| Compound | Symmetry | Method | Result |
|---|---|---|---|
| barium bismuth telluride (Ba4Bi2Te) | I4/mmm | r2SCAN | unit cell volume 735.7 Å³; number of atoms in the cell 14; volume per atom 52.55 Å³ |
| copper cobalt sulfide (CuCoS2) | P6_3/mmc | PBEsol | unit-cell volume 124.2 Å³; number of formula units Z 2 |
| Cs2TeCl4F2 | I4/mmm | r2SCAN+rVV10 | unit cell volume (18 atoms) 520.2 Å³ |
| Mg3OSe2 | Immm | r2SCAN | volume of the conventional unit cell 199.2 Å³; number of atoms in the cell 12; volume per atom 16.60 Å³ |